compound, symmetry, case, functional, remark, Sommerfeld parameter γ [mJ/(mol K²)]
tetragonal Pd4Ni, I4/mmm, -1% uniaxial strain along [110], PBEsol+DMFT, -, 43.660
trigonal HfMo4Se10, P-3m1, on the lattice of HfSn4Se10, PBEsol+DMFT, -, 69.91
trigonal NiCu2 (10-10) surface, P-3m1, 10.8 Å film, PBEsol+DMFT, -, 9.708
Cu2MoSe4, C2, -, PBEsol+DMFT, -, 2.660
hexagonal NiCo5Ge3, P6_3/mcm, -, PBEsol+DMFT, -, 46.098
CoNi2Zn, I4/mmm, "(100) surface, 3.5 Å film", PBEsol+DMFT, -, 142.48
monoclinic Cu2AgNi3O6, C2/m, -, PBEsol+DMFT, -, 77.03
cubic Co2NiAl, Fm-3m, -, PBEsol+DMFT, -, 49.40
rhombohedral IrNi2Si4, R-3m, -, PBEsol+DMFT, -, 4.900
BaCuSO, Pmmm, +0.75% uniaxial strain along [001], PBEsol+DMFT, -, 4.576
cubic WRu3, Pm-3m, -, PBEsol+DMFT, -, 10.840
orthorhombic MgCoAs (010) surface, Pnma, 9.8 Å film, PBEsol+DMFT, -, 9.561
trigonal NiPt4Al5, P3m1, -, PBEsol+DMFT, -, 9.49
tetragonal CoAuCuIn, P4_2/mmc, -, PBEsol+DMFT, not the ground state, 9.372
orthorhombic NiIrGe2, Pmc2_1, 1 + 1 superlattice, PBEsol+DMFT, -, 3.312
tetragonal Hf2TiGe2, P4/mbm, -, PBEsol+DMFT, -, 11.100
YRu2Zn3, P6/mmm, -, PBEsol+DMFT, -, 12.042
orthorhombic TiTa2C3, Immm, -, PBEsol+DMFT, -, 4.404
ZrNi2Sn, P63/mmc, "(10-10) surface, 3.7 Å film", PBEsol+DMFT, -, 6.376
rhombohedral Ti2BTe, R-3m, on the lattice of Hf2BTe, PBEsol+DMFT, -, 8.848
Y2PdAg, P4/mmm, -, PBEsol+DMFT, -, 7.792
perovskite-type SmRh3B, -, -, PBEsol+DMFT, -, 10.970
orthorhombic NbVPt8, Cmmm, -, PBEsol+DMFT, -, 26.36
orthorhombic La2Co4SiGeN2, Amm2, -, PBEsol+DMFT, -, 48.63
hexagonal Sc6RuTe2, P-62m, "-2.25% uniaxial strain along [1-100], other dimensions held", PBEsol+DMFT, -, 25.713
tetragonal Rh2GaB2, I4/mmm, -, PBEsol+DMFT, -, 4.145
rhombohedral RuPt2Al4, R-3m, -, PBEsol+DMFT, -, 4.564
tetragonal W2Ni4Al3Ge3, I4/mmm, -, PBEsol+DMFT, -, 14.32
tetragonal ordered LuW0.5Mo0.5, P4mm, -3% biaxial strain in the (100) plane, PBEsol+DMFT, -, 4.006
cubic ScZrNi2, Fm-3m, -, PBEsol+DMFT, -, 9.428
orthorhombic TiNb2Co, Imm2, on the lattice of TiMo2Co, PBEsol+DMFT, -, 14.640
tetragonal Fe8GaP4, I4/m, -, PBEsol+DMFT, -, 79.81